Computed values

compound; space group; functional; result
La2YRhO6; #14; r2SCAN meta-GGA; "volume of the conventional unit cell 275.4 Å³; number of formula units Z 2; volume per atom 13.77 Å³"
BaCu3O4; #223; r2SCAN meta-GGA; volume of the conventional unit cell (16 atoms) 200.9 Å³
MgSnSb2; #46; DFT (PBE); volume of the conventional unit cell (Z = 4) 441.9 Å³
TiAlRu2; #123; DFT (PBEsol); volume of the conventional unit cell (Z = 1) 54.64 Å³
delafossite copper indium oxide; #166; WC; volume of the conventional unit cell (hexagonal axes, 12 atoms) 165.7 Å³
Ti2Pt2S3Se5; #6; DFT-LDA; "volume of the conventional unit cell 227.9 Å³; number of formula units Z 1"
Bi2Sb2Se3Te3; #8; PBE+D3(BJ); "volume of the conventional unit cell 597.0 Å³; number of atoms in the cell 20"
Ti6MnCo; #69; r2SCAN meta-GGA; "volume of the conventional unit cell (32 atoms) 480.9 Å³; volume per atom 15.03 Å³"
HfPt2S5Se; P3m1; r2SCAN+D3(BJ); "volume of the conventional unit cell 181.3 Å³; number of atoms in the cell 9; volume per atom 20.14 Å³"
CaLiSb; #139; HSE06 hybrid DFT; "volume of the conventional unit cell (12 atoms) 315.9 Å³; volume per atom 26.32 Å³"
Ra2TcF8; C2/m; r2SCAN meta-GGA; "volume of the conventional unit cell 427.9 Å³; number of formula units Z 2"
MgYNi4; #216; DFT-LDA; "volume of the conventional unit cell 318.1 Å³; number of atoms in the cell 24"